{"compound": "MoGa5", "space_group": "I4/m, No. 87", "method": "r2SCAN", "density ρ [g/cm^3]": 6.68, "atomization energy per atom [eV/atom]": 3.40, "DOS at the Fermi level [per eV per atom]": 0.228}